| compound | symmetry | system | theory | remark | result |
|---|---|---|---|---|---|
| orthorhombic Pd4Au5 | Immm | - | r2SCAN | - | real part ε_1 of the complex permittivity for 633 nm light -8.3; Im(ε) at 633 nm 17 |
| β-tungsten trioxide | Pbcn | +0.5% [100] uniaxial strain | r2SCAN | - | lowest zone-center optical phonon frequency (negative if imaginary) -38.21 cm-1 |
| rhombohedral chromium germanium carbide | R-3m | - | r2SCAN | - | magnetic moment 0.00 μB per atom |
| K2TiBr4I2 | C2/m | at 6 GPa | r2SCAN | - | cell volume per atom 27.8 Å^3/atom |
| VGaF3 | Pm-3m | +1% biaxial strain in the (001) plane | r2SCAN | - | cell volume per atom 14.2 Å^3/atom |
| Ni3Cr2Sb(PO4)6 | R3 | - | r2SCAN+U | - | shear modulus G 50.8 GPa; Young's modulus E 136 GPa; Poisson's ratio 0.34; density 3.81 g cm⁻³; B 139 GPa; universal elastic anisotropy index 0.12 |
| rhombohedral Zr3Cd2B4 | R-3m | - | r2SCAN | - | shear modulus G 86.4 GPa; Young's modulus E 214 GPa |
| monoclinic In3AsSb2 | Cm | +1.6% [010] uniaxial strain | PBEsol | - | cell volume per atom 25.4 Å^3/atom |
| monoclinic NiAl2Br8 | C2/c | - | r2SCAN+U+rVV10 | - | electron effective mass along the b axis 10 m₀ |
| FrCuInF6 | Imma | - | r2SCAN | - | Bader partial charge averaged over Fr sites 0.96 e; Bader partial charge averaged over Cu sites 1.46 e; Bader partial charge averaged over In sites 2.19 e; Bader partial charge averaged over F sites -0.77 e |
| orthorhombic Zr4Ru3Pd | Pmmm | - | r2SCAN | - | minimum zirconium–ruthenium bond distance d_min 2.79 Å; minimum zirconium–palladium bond distance d_min 2.84 Å |
| Ta3Ni20B6 | Fm-3m | dilute Si solute | r2SCAN | it replaces Ta; with a chemical potential of -1.67 eV for the replaced atom | solution energy E_sol (elemental solute reference) -1.12 eV |
| rhombohedral K3ScBr6 | R-3 | - | r2SCAN+rVV10 | - | cell volume per atom 34.6 Å^3/atom |
| (110)-oriented cubic HfZrRuRh surface | F-43m | 6.9-Å-thick slab | r2SCAN+rVV10+SOC | - | workfunction 4.33 eV |
| trigonal BiGaTeO6 | P-31c | - | r2SCAN | - | second-order elastic constant C11 281 GPa; second-order elastic constant C12 128 GPa; second-order elastic constant C13 98.8 GPa; second-order elastic constant C33 186 GPa; second-order elastic constant C44 76.3 GPa; second-order elastic constant C15 26.7 GPa |
| monoclinic FrK2AgAu2Sb2 | C2/m | - | r2SCAN0 | - | theoretical min. direct gap 2.168 eV; optical transition energy (median) 4.336 eV |
| triclinic C16H10BrNO3 | P-1 | - | r2SCAN+rVV10 shifted to the HSE06 gap | - | long-wavelength refractive index 1.93; electronic contribution to the dielectric constant 3.71; real refractive index (589 nm) 2.04; static electronic birefringence 0.625; Δn at 589 nm 0.787; Abbe number V_d 7.9 |
| tetragonal CuGa2PSe2 | I-4m2 | - | PET-OMAD-S (machine-learned potential) | - | E_form -0.44 eV/atom |
| triclinic Sb2Te2SeS | P-1 | - | SOGGA | - | cell volume per atom 27.6 Å^3/atom |
| monoclinic Y2AlInO6 | P2_1/c | - | r2SCAN | - | theoretical min. direct gap 4.904 eV |
| (111)-oriented monoclinic Cs5V2Se6 surface | C2/m | - | PBEsol | perhaps lowered by a distortion | surface energy γ 0.15 J/m2 |
| monoclinic Y2Tl2Te3S | Cm | - | PBEsol | - | density 6.732 g cm⁻³; mean nearest-neighbour (NN) spacing 2.986 Å; a-axis length 15.94 Å; lattice constant b 4.261 Å; unit-cell edge length c 7.359 Å; cell angle beta (conventional cell) 98.57 ° |
| orthorhombic Sc3MoO7 | C222_1 | - | r2SCAN+U | - | E_VBM − E_VBM(opposite spin) 1.06 eV; opposite-spin CBM relative to the overall CBM 0.50 eV |
| orthorhombic LiPbScO4 | Imma | - | r2SCAN | - | m_e* (DOS) 0.35 m₀; N_C (300 K) 5.2e+18 cm^-3; gap to the next-higher conduction band 1.50 eV; m_h* 3.1 m₀; m_dh* 3.6 m₀; effective density of states in the valence band at 300 K 1.7e+20 cm^-3 |
| monoclinic SrLaMnTaO6 | Pc | - | r2SCAN+U | - | bulk elastic modulus 149 GPa |
| SnZnS2 | P3m1 | - | PET-MAD-S 1.6 (machine-learned potential) | without LO-TO splitting | highest phonon wavenumber at q = 0 (without LO–TO splitting) 317 cm-1 |
| monoclinic Nb2Ni3P4 | P2_1/m | - | r2SCAN+rVV10 | - | density 6.47 g cm⁻³; decomposition energy ΔE_d (compound minus competing phases) 41 meV per atom; cohesive energy (E_coh) 5.48 eV/atom; DOS at the Fermi level 0.54 per eV per atom |
| tetragonal copper gallium diselenide | I-42d | lattice parameters set to CuInSe2 values | r2SCAN | - | mean nearest-neighbour (NN) spacing 2.517 Å; average nearest-neighbor distance at the 4-coordinate Ga site 2.518 Å |
| orthorhombic TiCuAl4 | Cmmm | - | PBEsol | - | bulk elastic modulus 86 GPa |
| triclinic GeNbCl5F3 | P-1 | - | r2SCAN+rVV10 | - | density 2.78 g cm⁻³; decomposition energy ΔE_d (compound minus competing phases) 34 meV per atom; cohesive energy (E_coh) 3.97 eV/atom |
| monoclinic Sr2NpPuN4 | P2/m | - | r2SCAN | - | theoretical band gap in the presence of spin-orbit coupling 0.00 eV |
| monoclinic Li3ZnAl2 | P2_1/m | - | r2SCAN | - | magnetic moment 0.00 μB per atom |